triclinic lithium vanadyl phosphate | r2SCAN+U | formation energy: -2.57 eV per atom
Sc4AgZn2Al [C2] | DFT-r2SCAN | formation energy: -0.40 eV per atom
Ba5Sr2Ca5 [C2/m] | DFT-r2SCAN | formation energy: 0.02 eV per atom
RbBaNbO4 [No. 14] | DFT-r2SCAN | formation energy: -2.88 eV per atom
Ba2Bi [No. 129] | r2SCAN+rVV10 | formation energy: -1.00 eV per atom
YBiO4 [No. 13] | DFT-r2SCAN | formation energy: -2.21 eV per atom
In3B2As4Sb [No. 8] | DFT-r2SCAN | formation energy: -0.02 eV per atom
RbCuFeTe2 [I-4m2] | DFT-PBEsol (remark: not the ground state) | formation energy: -0.29 eV per atom
La4MnSn8 [No. 25] | DFT-r2SCAN | formation energy: -0.67 eV per atom
CsTlZrCl6 [No. 163] | r2SCAN+rVV10 | formation energy: -2.03 eV per atom
bismuth oxide [No. 56] | DFT-HSE06 | formation energy: -1.11 eV per atom; vs experiment: Bi2O3 (monoclinic, P21/c): formation enthalpy -574 kJ/mol (298 K)
LiAuGa2Se4 [No. 82] | DFT-r2SCAN | formation energy: -0.72 eV per atom